## TiMnBr5 (#13)
r²SCAN+U+rVV10 results
unit cell volume (Z = 4): 783.2 Å³

## Pb6S2Se3Te (#12)
PET-OMat-S (machine-learned potential) results
unit cell volume: 719.9 Å³
number of formula units Z: 2
volume per atom: 30.00 Å³

## AlScCO (#166)
SevenNet-l3i5 (machine-learned potential) results
cell volume (hexagonal axes): 283.2 Å³
number of formula units Z: 6

## Al3ScN4 (#221)
MACE-MPA-0 (machine-learned potential) results
unit cell volume: 75.61 Å³
number of formula units Z: 1